Simulation summary

Task: estimate the r²SCAN+rVV10 result for InSnO2F [P4mm].
Answer: shear modulus of elasticity 26.5 GPa, Young's modulus E 70.3 GPa, Poisson's ratio (μ) 0.33, ρ_calc 6.22 g cm⁻³, bulk modulus (K) 60.8 GPa and Ranganathan–Ostoja-Starzewski anisotropy index 3.7

Task: estimate the DFT-r2SCAN result for monoclinic Ti2Nb4C3S3 [C2/c].
Answer: shear modulus of elasticity 123 GPa, Young's modulus E 305 GPa, Poisson's ratio (μ) 0.24, ρ_calc 6.20 g cm⁻³, bulk modulus (K) 194 GPa and Ranganathan–Ostoja-Starzewski anisotropy index 0.07

Q: What does DFT-r2SCAN give for monoclinic Mn2Pd3Pt4 [C2/m]?
A: The shear modulus of elasticity is 72.0 GPa, the Young's modulus E is 193 GPa, the Poisson's ratio (μ) is 0.34, the ρ_calc is 14.9 g cm⁻³, the bulk modulus (K) is 197 GPa and the Ranganathan–Ostoja-Starzewski anisotropy index is 0.74.

Q: What does DFT-r2SCAN give for tetragonal Pd2InO4 [I41/a]?
A: The shear modulus of elasticity is 69.2 GPa, the Young's modulus E is 182 GPa, the Poisson's ratio (μ) is 0.32, the ρ_calc is 8.19 g cm⁻³, the bulk modulus (K) is 164 GPa and the Ranganathan–Ostoja-Starzewski anisotropy index is 0.27.

Q: What does DFT-r2SCAN give for CaCoGe [P4/nmm]?
A: The shear modulus of elasticity is 45 GPa and the Young's modulus E is 110 GPa.

Task: estimate the r²SCAN+rVV10 result for orthorhombic BaZn2Sb2 [Pnma].
Answer: shear modulus of elasticity 25.0 GPa, Young's modulus E 63.9 GPa, Poisson's ratio (μ) 0.28, ρ_calc 6.21 g cm⁻³, bulk modulus (K) 47.1 GPa and Ranganathan–Ostoja-Starzewski anisotropy index 0.19

Q: What does DFT-r2SCAN give for BaAg8S5 [P21/m]?
A: The shear modulus of elasticity is 14.4 GPa, the Young's modulus E is 39.5 GPa, the Poisson's ratio (μ) is 0.37, the ρ_calc is 6.58 g cm⁻³, the bulk modulus (K) is 52.2 GPa and the Ranganathan–Ostoja-Starzewski anisotropy index is 0.16.

Q: What does r²SCAN+U give for orthorhombic Cs3CrF7 [Pbam]?
A: The shear modulus of elasticity is 9.3 GPa, the Young's modulus E is 24.8 GPa, the Poisson's ratio (μ) is 0.34, the ρ_calc is 4.44 g cm⁻³, the bulk modulus (K) is 25.9 GPa and the Ranganathan–Ostoja-Starzewski anisotropy index is 1.9.

Task: estimate the DFT-r2SCAN result for HoMn2 [P63/mmc].
Answer: shear modulus of elasticity 43 GPa and Young's modulus E 103 GPa

Task: estimate the r²SCAN+rVV10 result for chalcopyrite lithium thioindate (no spin).
Answer: shear modulus of elasticity 17.5 GPa and Young's modulus E 46.1 GPa

Task: estimate the DFT-r2SCAN result for tetragonal LaYRh4Ge4 [P4/mmm].
Answer: shear modulus of elasticity 68.5 GPa, Young's modulus E 175 GPa, Poisson's ratio (μ) 0.28, ρ_calc 8.56 g cm⁻³, bulk modulus (K) 131 GPa and Ranganathan–Ostoja-Starzewski anisotropy index 0.33

Task: estimate the r²SCAN+rVV10 result for orthorhombic Ba4AsPO [Cmcm].
Answer: shear modulus of elasticity 23.6 GPa, Young's modulus E 60.2 GPa, Poisson's ratio (μ) 0.28, ρ_calc 4.99 g cm⁻³, bulk modulus (K) 44.7 GPa and Ranganathan–Ostoja-Starzewski anisotropy index 0.35

Q: What does DFT-r2SCAN give for hexagonal Ca3Ag3SiP2 [P-62m]?
A: The shear modulus of elasticity is 41.9 GPa, the Young's modulus E is 105 GPa, the Poisson's ratio (μ) is 0.26, the ρ_calc is 4.92 g cm⁻³, the bulk modulus (K) is 71.6 GPa and the Ranganathan–Ostoja-Starzewski anisotropy index is 0.24.

Task: estimate the DFT-PBEsol result for AuCu3-type NdPt3.
Answer: shear modulus of elasticity 72 GPa and Young's modulus E 190 GPa

Q: What does DFT-r2SCAN give for skutterudite cobalt triarsenide?
A: The shear modulus of elasticity is 97 GPa and the Young's modulus E is 231 GPa.

Q: What does r²SCAN+U give for monoclinic Ag2Ni2RhO6 [C2/m]?
A: The shear modulus of elasticity is 27.1 GPa, the Young's modulus E is 75.0 GPa, the Poisson's ratio (μ) is 0.38, the ρ_calc is 6.36 g cm⁻³, the bulk modulus (K) is 103 GPa and the Ranganathan–Ostoja-Starzewski anisotropy index is 15.